Computed values

## Ca1 N2 Sn1 in R-3m, #166, wavelength: 355, thickness: 2000, diameter: 50, bias: 3, gap: HSE06, bands: semilocal
a photodiode's simulation (drift-diffusion, with HSE06's gap and AMSET on r²SCAN's bands) results
bandwidth (BW) as a photodiode: 13.64 GHz
quantum efficiency η at λ = 355 nm: 100 %
bandwidth-efficiency product: 13.64 GHz
saturation photocurrent per unit area: 1775.1 A/cm²

## Ba1 O6 Pb2 Sr1 in Pmc21, #26
a photodiode's simulation (drift-diffusion, with HSE06's gap and AMSET on r²SCAN's bands) results
bandwidth (BW) as a photodiode: 1.28 GHz
bandwidth-efficiency product: 1.28 GHz
saturation photocurrent per unit area: 102.1 A/cm²
quantum efficiency η at λ = 248 nm: 100 %